First-principles data

Al1 C4 Hf1 Zr2 [Pmmm] / LDA (remark: doubtful: it includes the strain energy of another functional's geometry) / formation enthalpy: -0.5 eV/atom
Cs4MnAs2S8 [P-1], (001) surface, ending in Cs over 2 S, from the bulk band edges / HSE / E$_{vac}$ − E$_{VBM}$: 4.1 eV